## Mo5W3N8 in P-3m1, no. 164
GGA-PBEsol results
volume of the unit cell: 158.5 Å³
number of formula units Z: 1

## NaSiGe5 in Cmc21
MACE-MPA-0 (machine-learned potential) results
remark: doubtful: it relaxed to a cell whose proportions differ from the given one's by over 8%
volume of the unit cell (Z = 4): 613.8 Å³